Calculated properties

Task: estimate the rev-vdW-DF2 result for SrAuSi (P-6m2, #187).
Answer: conventional cell volume (3 atoms) 73.21 Å³ and volume per atom 24.40 Å³

Q: What does r²SCAN give for La2Ni2O5 (P4/mmm, #123)?
A: The unit-cell volume is 111.2 Å³ and the number of formula units Z is 1.

Task: estimate the EAM (force field) result for Pt3Au5 (Cmmm) (remark: doubtful: it relaxed to a cell whose proportions differ from the given one's by over 8%).
Answer: unit cell volume 259.0 Å³ and number of formula units Z 2

Q: What does PBEsol give for K3NaAg8S6 (Cm, #8)?
A: The volume of the unit cell (36 atoms) is 776.6 Å³ and the volume per atom is 21.57 Å³.

Q: What does r²SCAN give for Ca5Ga2Ge5 (C2/m)?
A: The unit cell volume is 570.2 Å³ and the number of formula units Z is 2.

Q: What does r2SCAN+U give for Gd7YV8F48 (Fm-3m, #225)?
A: The cell volume is 4582 Å³, the number of formula units Z is 4 and the volume per atom is 17.90 Å³.

Task: estimate the r2SCAN+SOC result for Ir8PdPt (P4/m, #83).
Answer: cell volume V 143.8 Å³ and number of formula units Z 1

Q: What does r2SCAN+rVV10 give for Ba(OH)2·H2O (Pm)?
A: The unit cell volume (Z = 1) is 82.16 Å³ and the volume per atom is 10.27 Å³.

Q: What does r2SCAN0 give for PbCl2-type ThS2?
A: The unit cell volume (12 atoms) is 269.6 Å³.

Task: estimate the PET-MAD-S 1.6+D3(BJ) (machine-learned potential) result for Al2S3 (P3m1).
Answer: conventional cell volume 97.32 Å³ and number of atoms in the cell 5

Task: estimate the r²SCAN result for Fe6Rh2N (Cmmm).
Answer: unit-cell volume 216.7 Å³ and number of atoms in the cell 18

Q: What does PBEsol give for Ge3S2Se (P-3m1)?
A: The unit cell volume (6 atoms) is 118.6 Å³.

Q: What does r2SCAN+rVV10 give for CsBrF4 (Immm, #71)?
A: The conventional cell volume is 449.8 Å³, the number of formula units Z is 4 and the volume per atom is 18.74 Å³.

Q: What does r2SCANh give for Cu8AgAl27As18Se18 (P-4m2, #115)?
A: The unit-cell volume (72 atoms) is 1608 Å³.

Task: estimate the HSE06 result for TiRhCuAl (F-43m, #216).
Answer: volume of the conventional unit cell 221.2 Å³, number of formula units Z 4 and volume per atom 13.82 Å³

Q: What does r2SCAN+U give for La3MoO7 (P212121)?
A: The volume of the unit cell (44 atoms) is 657.4 Å³.